First-principles data

LDA (VWN) run on BiZrMg (P4/nmm, tetragonal) finished: electronic density of states near the Fermi level (within about 0.4 eV) = 0.435 states/eV per atom